DFT results

crystal	symmetry	theory	result
orthorhombic TlUWO<sub>6</sub>	Imma, #74	r2SCAN+U shifted to the HSE06 gap	RI (long-wavelength limit) 2.15; electronic contribution to the dielectric constant 4.62; n at 589 nm 2.23; zero-frequency electronic birefringence Δn(0) 0.025; birefringence (λ = 589 nm) 0.023; direct absorption onset at α = 1 μm⁻¹ 4.00 eV
In6IrO12	R-3	r2SCAN	paramagnetic Curie temperature θ<sub>p</sub> -30 K